With r2SCAN, we obtain for FeZnAl2 (P4/mmm, #123) an energy above hull of 72 meV/atom, a cohesive energy of 3.45 eV/atom, a states at Fermi level of 0.26 per eV per atom, an unenhanced Sommerfeld coefficient of 2.44 mJ/(mol K²) and a density of 5.51 g/cm³. With r2SCAN, we obtain for BaAl3Ge3 (Pm-3n, #223) an energy above hull of 74 meV/atom, a cohesive energy of 3.77 eV/atom, a states at Fermi level of 0.14 per eV per atom, an unenhanced Sommerfeld coefficient of 2.24 mJ/(mol K²) and a density of 4.12 g/cm³. Calculations on Mg2CuZn3 (P63/mmc) with r2SCAN yield an energy above hull of 13 meV/atom, a cohesive energy of 2.14 eV/atom, a states at Fermi level of 0.28 per eV per atom, an unenhanced Sommerfeld coefficient of 3.90 mJ/(mol K²) and a density of 5.54 g/cm³. With r2SCAN, we obtain for YPt2Ag (I4/mmm, #139) an energy above hull of 96 meV/atom, a cohesive energy of 5.40 eV/atom, a states at Fermi level of 0.28 per eV per atom, an unenhanced Sommerfeld coefficient of 2.68 mJ/(mol K²), a density of 13.45 g/cm³ and a formation energy with spin-orbit coupling of -0.778 eV/atom. With r2SCAN, we obtain for LaCo2Al (P63/mmc) an energy above hull of 87 meV/atom, a cohesive energy of 4.46 eV/atom, a states at Fermi level of 0.59 per eV per atom, an unenhanced Sommerfeld coefficient of 5.60 mJ/(mol K²) and a density of 5.95 g/cm³. With r2SCAN, we obtain for Y5Si3 (I4/mcm, #140) an energy above hull of 62 meV/atom, a cohesive energy of 5.05 eV/atom, a states at Fermi level of 0.93 per eV per atom, an unenhanced Sommerfeld coefficient of 17.60 mJ/(mol K²) and a density of 4.52 g/cm³. In the lab, Y5Si3 (Mn5Si3 type, P63/mcm) shows a density of 4.46 g/cm³. In the lab, Y5Si3 (P63/mcm) shows a Sommerfeld coefficient of 22.16 mJ/(mol K²) (low-temperature specific heat). With r2SCAN, we obtain for CaY2Pd4Ga2 (C2/m, #12) an energy above hull of 57 meV/atom, a cohesive energy of 4.44 eV/atom, a states at Fermi level of 0.51 per eV per atom, an unenhanced Sommerfeld coefficient of 10.80 mJ/(mol K²) and a density of 7.02 g/cm³. With r²SCAN+rVV10, we obtain for PdAu2Bi4 (R-3m, #166) an energy above hull of 51 meV/atom, a cohesive energy of 3.23 eV/atom, a states at Fermi level of 0.44 per eV per atom, an unenhanced Sommerfeld coefficient of 7.21 mJ/(mol K²), a density of 12.35 g/cm³ and a formation energy with spin-orbit coupling of -0.010 eV/atom. With r2SCAN, we obtain for Sc2Ru2Ga (P4/mbm) an energy above hull of 75 meV/atom, a cohesive energy of 5.25 eV/atom, a states at Fermi level of 0.37 per eV per atom, an unenhanced Sommerfeld coefficient of 4.30 mJ/(mol K²) and a density of 6.99 g/cm³. With r2SCAN, we obtain for Sc2MgPd2Zn2 (C2/m, #12) an energy above hull of 39 meV/atom, a cohesive energy of 3.60 eV/atom, a states at Fermi level of 0.56 per eV per atom, an unenhanced Sommerfeld coefficient of 9.24 mJ/(mol K²) and a density of 6.23 g/cm³. With r2SCAN, we obtain for Mg8PdZn3 (P2) an energy above hull of 0.0 meV/atom, a cohesive energy of 2.06 eV/atom, a states at Fermi level of 0.34 per eV per atom, an unenhanced Sommerfeld coefficient of 9.6 mJ/(mol K²) and a density of 3.59 g/cm³. With r2SCAN, we obtain for Hf3MnNi12 (P4/mmm, #123) an energy above hull of 33 meV/atom, a cohesive energy of 5.28 eV/atom, a states at Fermi level of 0.28 per eV per atom, an unenhanced Sommerfeld coefficient of 10.6 mJ/(mol K²), a density of 10.96 g/cm³ and a formation energy with spin-orbit coupling of -0.399 eV/atom. Calculations on CaCu2Si (P63/mmc, #194) with r2SCAN yield an energy above hull of 0.0 meV/atom, a cohesive energy of 3.98 eV/atom, a states at Fermi level of 0.30 per eV per atom, an unenhanced Sommerfeld coefficient of 2.88 mJ/(mol K²) and a density of 4.57 g/cm³. With r2SCAN, we obtain for Ta3V3Rh2 (Pmm2) an energy above hull of 66 meV/atom, a cohesive energy of 6.40 eV/atom, a states at Fermi level of 0.52 per eV per atom, an unenhanced Sommerfeld coefficient of 9.84 mJ/(mol K²), a density of 12.24 g/cm³ and a formation energy with spin-orbit coupling of -0.304 eV/atom. With r2SCAN, we obtain for NbFePd14 (P4/mmm) an energy above hull of 37 meV/atom, a cohesive energy of 4.46 eV/atom, a states at Fermi level of 0.86 per eV per atom, an unenhanced Sommerfeld coefficient of 32.5 mJ/(mol K²) and a density of 11.41 g/cm³. With r2SCAN, we obtain for CuZnSe2 (R3m, #160) an energy above hull of 40 meV/atom, a cohesive energy of 3.09 eV/atom, a states at Fermi level of 0.46 per eV per atom, an unenhanced Sommerfeld coefficient of 4.36 mJ/(mol K²) and a density of 5.57 g/cm³. With r2SCAN, we obtain for Hf3Cu2Al4 (C2/m, #12) an energy above hull of 57 meV/atom, a cohesive energy of 5.01 eV/atom, a states at Fermi level of 0.40 per eV per atom, an unenhanced Sommerfeld coefficient of 8.55 mJ/(mol K²), a density of 8.54 g/cm³ and a formation energy with spin-orbit coupling of -0.424 eV/atom. With r2SCAN, we obtain for Hf2MnCu (P4/mmm, #123) an energy above hull of 81 meV/atom, a cohesive energy of 5.05 eV/atom, a states at Fermi level of 0.71 per eV per atom, an unenhanced Sommerfeld coefficient of 6.68 mJ/(mol K²), a density of 11.41 g/cm³ and a formation energy with spin-orbit coupling of -0.102 eV/atom. Calculations on MnAgAu6 (Amm2, #38) with r2SCAN yield an energy above hull of 59 meV/atom, a cohesive energy of 3.42 eV/atom, a states at Fermi level of 0.34 per eV per atom, an unenhanced Sommerfeld coefficient of 6.32 mJ/(mol K²), a density of 16.11 g/cm³ and a formation energy with spin-orbit coupling of -0.095 eV/atom. With r2SCAN, we obtain for Ba8AgSn2 (C2/m, #12) an energy above hull of 38 meV/atom, a cohesive energy of 2.76 eV/atom, a states at Fermi level of 0.36 per eV per atom, an unenhanced Sommerfeld coefficient of 9.3 mJ/(mol K²), a density of 4.70 g/cm³ and a formation energy with spin-orbit coupling of -0.431 eV/atom. With r2SCAN, we obtain for PtInSi (P4/nmm, #129) an energy above hull of 0.0 meV/atom, a cohesive energy of 4.78 eV/atom, a states at Fermi level of 0.30 per eV per atom, an unenhanced Sommerfeld coefficient of 2.10 mJ/(mol K²), a density of 10.05 g/cm³ and a formation energy with spin-orbit coupling of -0.530 eV/atom. Calculations on Au6Zn2In (C2/m, #12) with r2SCAN yield an energy above hull of 32 meV/atom, a cohesive energy of 3.03 eV/atom, a states at Fermi level of 0.27 per eV per atom, an unenhanced Sommerfeld coefficient of 5.85 mJ/(mol K²), a density of 15.01 g/cm³ and a formation energy with spin-orbit coupling of -0.158 eV/atom. Calculations on Mg6RhAg3 (P21/m, #11) with r2SCAN yield an energy above hull of 26 meV/atom, a cohesive energy of 2.67 eV/atom, a states at Fermi level of 0.32 per eV per atom, an unenhanced Sommerfeld coefficient of 7.5 mJ/(mol K²) and a density of 5.32 g/cm³. Calculations on LaCo4B (P6/mmm, #191) with r2SCAN yield an energy above hull of 96 meV/atom, a cohesive energy of 4.94 eV/atom, a states at Fermi level of 0.56 per eV per atom, an unenhanced Sommerfeld coefficient of 7.98 mJ/(mol K²) and a density of 8.20 g/cm³.